Simulation summary

Co5Cr [#189] by LDA (remark: doubtful) -> magnetization M 0.59 μB/atom
Cr2Mn2BaF12 [#160] by r2SCAN (remark: the magnetic order is undecided) -> magnetization M 0.94 μB/atom
Pb9Mn3O16 [P-4n2] by r2SCAN+U -> magnetization M 0.00 μB/atom
Pb3Fe4O9 [R-3] by r2SCAN+U -> magnetization M 0.16 μB/atom
ZnNi12Ti3 [#123] by r2SCAN -> magnetization M 0.07 μB/atom
GdTiO3Cl [C2/m] by r2SCAN -> magnetization M 0.00 μB/atom
CoTa8 [#139] by r2SCAN -> magnetization M 0.04 μB/atom
VHfO4 [#12] by r2SCAN+U (remark: the magnetic order is undecided) -> magnetization M 0.17 μB/atom